Calculations on HgPdIr2O6 in Cmmm with DFT-r2SCAN yield an interband ε2 at 3 eV of 8.4 and an interband ε2 at 5 eV of 5.8.
Calculations on Y2PtGa in P21/m with DFT-r2SCAN yield an interband ε2 at 3 eV of 6.2 and an interband ε2 at 5 eV of 8.6.
Calculations on Sr2AuIn2 in C2/m with DFT-r2SCAN yield an interband ε2 at 0.5 eV of 71, an interband ε2 at 0.75 eV of 37, an interband ε2 at 1 eV of 23, an interband ε2 at 1.25 eV of 16, an interband ε2 at 1.5 eV of 18 and an interband ε2 at 2 eV of 15.
With DFT-r2SCAN, we obtain for Ca2GeN2 in Cmce an interband ε2 at 3 eV of 2.5 and an interband ε2 at 5 eV of 6.1.
With DFT-r2SCAN, we obtain for Ni4Au2Sn7 in C2/m an interband ε2 at 3 eV of 16 and an interband ε2 at 5 eV of 7.0.
With DFT-r2SCAN, we obtain for PdCuAu5 in Cmmm an interband ε2 at 3 eV of 8.1 and an interband ε2 at 5 eV of 5.0.
Calculations on Ba2ZnN in Pnma with r2SCAN+rVV10 yield an interband ε2 at 0.5 eV of 21, an interband ε2 at 0.75 eV of 15, an interband ε2 at 1 eV of 10, an interband ε2 at 1.25 eV of 6.5, an interband ε2 at 1.5 eV of 4.8 and an interband ε2 at 2 eV of 6.5.
With DFT-r2SCAN, we obtain for Pd3Pt3Sn2 in Pmmm an interband ε2 at 0.5 eV of 21, an interband ε2 at 0.75 eV of 27, an interband ε2 at 1 eV of 32, an interband ε2 at 1.25 eV of 40, an interband ε2 at 1.5 eV of 52 and an interband ε2 at 2 eV of 38.